a-HfO₂-SiO₂-Al₂O₃ (41.8 mol% SiO₂ and 13 mol% Al₂O₃, balance HfO₂); r2SCAN+rVV10 (remark: a learned potential made the glass); vibrational entropy S_vib at 300 K: 2.00 k_B per atom; zero-point energy: 86.3 meV/atom
amorphous Zn39In31Zr30 oxide; r2SCAN+rVV10 (remark: a learned potential made the glass); vibrational entropy S_vib at 300 K: 2.65 k_B per atom; zero-point energy: 61.1 meV/atom
a-HfO₂-Sc₂O₃ (30.7 mol% Sc₂O₃, balance HfO₂); r2SCAN+rVV10 (remark: a learned potential made the glass); vibrational entropy S_vib at 300 K: 2.31 k_B per atom; zero-point energy: 68.1 meV/atom
amorphous Ta52Sc26Hf17Si5 oxide; r2SCAN+rVV10 (remark: a learned potential made the glass); vibrational entropy S_vib at 300 K: 2.32 k_B per atom; zero-point energy: 72.4 meV/atom